Computed values

With PBEsol0, we obtain for Hg$_{3}$SeTe$_{2}$ (space group #8) (Imm2 order) (remark: doubtful: it includes the strain energy of another functional's geometry) an energy relative to the Cc ordering of 0.167 meV/atom.